Simulation summary

| formula | symmetry | case | experiment | theory | remark | result |
|---|---|---|---|---|---|---|
| spinel MgRh2O4 | - | - | - | DFT (r2SCAN) | - | effective mass of electrons 0.67 mₑ |
| SrLaPt2P2 | P-3m1 | - | - | DFT (r2SCAN) | - | G 47.3 GPa; modulus of elasticity 123 GPa; lateral contraction ratio ν 0.30; volumetric mass density 8.69 g/cm^3; bulk modulus (K) 99.9 GPa; universal anisotropy factor AU 0.36 |
| SnON | C2/m | - | - | r2SCAN+rVV10 | - | heat of formation -0.84 eV/atom |
| LiMg2SbP | Immm | (101) surface | - | r2SCAN+rVV10 | - | VBM depth below vacuum 3.91 eV |
| Cu2Ga2SeS3 | No. 5 | - | - | DFT (r2SCAN) | - | hydrostatic pressure coefficient of the energy gap 63.3 meV/GPa; calculated volumetric deformation potential of the energy gap -5.15 eV; calculated direct band gap deformation potential ∂Eg,dir/∂ln V -5.15 eV; bulk modulus (K) 81.4 GPa |
| V2Ru3Ir3 | No. 187 | neutral vanadium antisite on the ruthenium site, 24-atom supercell, elemental reference states | - | DFT (PBEsol) | - | energy of formation -0.54 eV |
| Ca3FeO4 | No. 221 | - | - | DFT (PBEsol) | doubtful: the cell and its end members may not have kept one structure | enthalpy of mixing ΔH_mix from the Fm-3m end members CaO and FeO 91.24 meV/atom |
| CaThV2O8 | No. 119 | - | - | r2SCAN + SOC | - | valence-band spin splitting 0.00 meV; spin splitting ΔCB 0.00 meV |
| Er6Ni2Ga | No. 71 | - | - | DFT (r2SCAN) | - | D(EF) 0.78 per eV per atom |
| MgZn6Te7 | R3m | Ga substituting for Zn (site 5 of 6), 1 in 18 | - | r2SCAN+D4 | doubtful | energy of substitution 1.39 eV |
| PbV6O11 | No. 9 | - | - | r2SCAN+U | - | bulk-to-shear modulus ratio 2.17; speed of longitudinal sound waves 6.75 km s⁻¹; transverse wave speed cT 3.60 km s⁻¹; average acoustic velocity 4.02 km s⁻¹; Debye characteristic temperature 543 K; glass limit of κ_lat 1.6 W m-1 K-1 |
| LaRuCoSi2 | No. 119 | - | - | PBEsol+DMFT | - | long-time d-shell moment in the paramagnet (maximum over sites) 0.092 μB; largest instantaneous d-electron local moment 1.424 μB; mass enhancement m*/m 1.135 |
| černýite (copper cadmium tin sulphide) | - | magnesium-on-copper substitution | - | hybrid DFT (HSE06) | - | (+/0) donor level above the valence band 1.17 eV; (+/0) donor level below the conduction band 0.01 eV |
| ZrS3 | P21/m | at 300 K | - | r2SCAN+rVV10 | - | lattice thermal conductivity along the a axis 12 W m-1 K-1; phonon thermal conductivity along b 23 W m-1 K-1; κL along c 1.9 W m-1 K-1 |
| ScPd9Ag2 | P4/mmm | - | - | DFT (r2SCAN) | - | heat of formation -0.31 eV/atom |
| ZrPdGe | Pnma | neutral Zr vacancy, Zr-rich | - | DFT (r2SCAN) | - | energy of formation 4.02 eV |
| WNi2Au | No. 123 | - | - | PBEsol+DMFT | - | long-time d-shell moment in the paramagnet (maximum over sites) 0.054 μB; largest instantaneous d-electron local moment 1.034 μB; mass enhancement m*/m 1.253 |
| KMnVBr6 | No. 15 | - | - | r2SCAN + SOC | - | magnetization due to electron spin 0.29 T |
| Ta2Co3Ge | No. 194 | - | - | DFT (r2SCAN) | - | average Bader volume per Ta atom 14.1 Å³; average Bader volume per Co atom 11.9 Å³; average Bader volume per Ge atom 13.7 Å³ |
| Cu(C4H4N2)(SCN) | No. 4 | nitrogen vacancy, Wyckoff 2a, (x, y, z) = (0.13, 0.93, 0.42), μi fixed by the compound's decomposition products | - | r2SCAN+rVV10 with HSE06 band edges | - | defect formation enthalpy with the Fermi energy at midgap -0.04 eV |
| orthorhombic FeAs2 (001)/tetragonal CuGaS2 (101) | - | - | - | r2SCAN+rVV10 | - | work per unit area to separate the interface into two free surfaces 1.27 J/m2; shortest distance across the interface 2.21 Å; interfacial dipole energy -0.684 eV |
| ScZn4 | I4/mmm | - | - | DFT (r2SCAN) | - | free-carrier plasma energy without interband screening 6.67 eV; minimum principal-axis bare plasma energy ħω_p,min 5.73 eV; energy of the lowest-lying plasmon 12.56 eV; quasi-static Q_LSPR (−ε1/ε2) at 633 nm 0.48; solar absorptance at zero transmittance 33 %; daylight transmittance of a 10 nm film 35 % |
| FeIr3 | P63/mmc | - | FeIr3 (chengdeite, Pm-3m): density 19.3 g/cm³ (X-ray density) | DFT (r2SCAN) | - | G 137 GPa; modulus of elasticity 358 GPa; lateral contraction ratio ν 0.30; volumetric mass density 19.1 g/cm^3; bulk modulus (K) 306 GPa; universal anisotropy factor AU 0.26 |
| Mg8RhIn2 | No. 71 | - | - | DFT (r2SCAN) | - | avg. Bader charge (Mg) 1.41 e; avg. Bader charge (Rh) -5.30 e; avg. Bader charge (In) -2.99 e |
| Gd2O3 | R-3c | - | Gd2O3 (C, Ia-3): refractive index 1.977 (at 589 nm); Gd2O3 (Ia-3): electronic permittivity 4.4 (square of refractive index) | hybrid DFT (HSE06) | - | ion-clamped dielectric constant 3.88; refractive index 1.97; linear birefringence 0.053; normal-incidence reflectivity from ε∞ 0.107; clamped-ion polarisability 8.94 Å³ per formula unit |
| Sc3CuGe3 | No. 12 | - | - | DFT (r2SCAN) | - | bulk modulus 103 GPa |
| CdBeO2 | No. 33 | T = 600 K | - | DFT (r2SCAN) | - | ω at 50% κph accumulation (100 nm grains) 76 cm^-1; ω at 90% κph accumulation (100 nm grains) 454 cm^-1 |
| Ti2NbAl3 | No. 65 | - | - | DFT (r2SCAN) | - | avg. Bader charge (Ti) 0.89 e; avg. Bader charge (Nb) -0.30 e; avg. Bader charge (Al) -0.50 e |
| NpSi2 (neptunium disilicide) | No. 15 | +1% (010) biaxial strain | - | DFT (PBEsol) | - | electronic density of states near the Fermi level (within about 0.4 eV) 1.845 states/eV per atom; maximum spin magnetic moment on a single atom 3.332 μB; E_strain 3.199 meV/atom; direction-averaged in-plane stress σip (positive for tension) 2.888 GPa |
| Fe3CoSi4 | No. 143 | double counting: fixed, bands: r2scan, kelvin: 600 | - | r2SCAN+DMFT at 600 K with a fixed double counting | - | relative change in ρ at one-tenth of the assumed scattering rate 35 %; electronic thermal conductivity κe in the paramagnetic state at 600 K from DMFT 3.2 W m-1 K-1 |
| Hf2TiPt9 | No. 164 | - | - | r2SCAN+rVV10 | - | calculated band gap Eg 0.00 eV |
| TiNiIrZn | No. 119 | - | - | PBEsol + SOC | - | phonon cutoff energy 39 meV |